Calculated properties

| compound | space group | functional | incompressibility [GPa] |
|---|---|---|---|
| ScHfNi4Al2 intermetallic | P-6m2 | HSEsol | 153 |